strained cells' levels (r2SCAN, without spin-orbit coupling) gives GeSi7O16 (space group Immm) a CBM deformation potential E_def of 14.8 eV.
strained cells' levels (r2SCAN, without spin-orbit coupling) predicts that La1 O6 Rh1 Te1 (space group P-31c, #163) has a CBM deformation potential E_def of 4.3 eV.
strained cells' levels (r2SCAN, without spin-orbit coupling) gives CuZn3InS5 (space group P1) a CBM deformation potential E_def of 5.6 eV.
strained cells' levels (r2SCAN, without spin-orbit coupling) predicts that Ba2CuBi (space group Fm-3m) (temperature: 300, bands: hse06, carriers: electrons, doping: 19) has a CBM deformation potential E_def of 2.9 eV.
strained cells' levels (r2SCAN, without spin-orbit coupling) gives Al2 K1 Na1 Sb8 (space group Pm, #6) a CBM deformation potential E_def of 3.8 eV.
strained cells' levels (r2SCAN, without spin-orbit coupling) predicts that Au3 Cu3 Ta2 Te8 (space group R3m, #160) (temperature: 900, bands: hse06, carriers: electrons, doping: 19) has a CBM deformation potential E_def of 0.6 eV.